Calculated properties

Q: What does r2SCAN + spin-orbit coupling give for valence-band holes in Cu2InGaSe4 [I-42m] (remark: The undoped crystal's own electrons and holes change the coefficient by 10 μV/K or more up to 10¹⁹ per cm³ at 300 K, up to 10¹⁹ at 600 K and up to 10²⁰ at 900 K, and the second set's often at heavier doping and lower temperature too. Those values, of which some even have their sign reversed, hang on the gap, and on giving electrons and holes the same relaxation time. r2SCAN usually makes a gap too narrow. HSE06 gives these bands a gap of 0.78 eV)?
A: The thermopower S with 1e+18 carriers/cm³ at 600 K is -70 uV/K, the thermopower S with 1e+19 carriers/cm³ at 600 K is 118 uV/K, the thermopower S with 1e+20 carriers/cm³ at 600 K is 260 uV/K and the thermopower S with 1e+21 carriers/cm³ at 600 K is 118 uV/K.

Q: What does r2SCAN + spin-orbit coupling give for valence-band holes in SrYCuSe3 [Cmcm]?
A: The thermopower S with 1e+18 carriers/cm³ at 600 K is 612 uV/K, the thermopower S with 1e+19 carriers/cm³ at 600 K is 416 uV/K, the thermopower S with 1e+20 carriers/cm³ at 600 K is 233 uV/K and the thermopower S with 1e+21 carriers/cm³ at 600 K is 95 uV/K.

Q: What does HSE06 + spin-orbit coupling give for electrons in NaClO3 [P213] (remark: The electrons are so heavy that they may hop rather than move in bands, which the calculation assumes)?
A: The thermopower S with 1e+18 carriers/cm³ at 600 K is -850 uV/K, the thermopower S with 1e+19 carriers/cm³ at 600 K is -651 uV/K, the thermopower S with 1e+20 carriers/cm³ at 600 K is -453 uV/K and the thermopower S with 1e+21 carriers/cm³ at 600 K is -253 uV/K.

Task: estimate the HSE06 + spin-orbit coupling result for conduction-band electrons in MgCd2ZnTe4 [I-4].
Answer: thermopower S with 1e+18 carriers/cm³ at 600 K -327 uV/K, thermopower S with 1e+19 carriers/cm³ at 600 K -148 uV/K and thermopower S with 1e+20 carriers/cm³ at 600 K -51 uV/K

Q: What does r2SCAN + spin-orbit coupling give for conduction-band electrons in wurtz-stannite Ag2ZnSiS4?
A: The thermopower S with 1e+18 carriers/cm³ at 600 K is -398 uV/K, the thermopower S with 1e+19 carriers/cm³ at 600 K is -209 uV/K and the thermopower S with 1e+20 carriers/cm³ at 600 K is -70 uV/K.

Q: What does r2SCAN + spin-orbit coupling give for holes in Ca12Al14O33 [I-4] (remark: The holes are so heavy that they may hop rather than move in bands, which the calculation assumes)?
A: The thermopower S with 1e+18 carriers/cm³ at 600 K is 729 uV/K, the thermopower S with 1e+19 carriers/cm³ at 600 K is 530 uV/K and the thermopower S with 1e+20 carriers/cm³ at 600 K is 330 uV/K.

Task: estimate the HSE06 + spin-orbit coupling result for holes in BaGa2Se2S2 [Cccm].
Answer: thermopower S with 1e+18 carriers/cm³ at 600 K 613 uV/K, thermopower S with 1e+19 carriers/cm³ at 600 K 416 uV/K, thermopower S with 1e+20 carriers/cm³ at 600 K 225 uV/K and thermopower S with 1e+21 carriers/cm³ at 600 K 72 uV/K

Task: estimate the HSE06 + spin-orbit coupling result for conduction-band electrons in CuIn2PS2 [I-4m2].
Answer: thermopower S with 1e+18 carriers/cm³ at 600 K -322 uV/K, thermopower S with 1e+19 carriers/cm³ at 600 K -147 uV/K and thermopower S with 1e+20 carriers/cm³ at 600 K -47 uV/K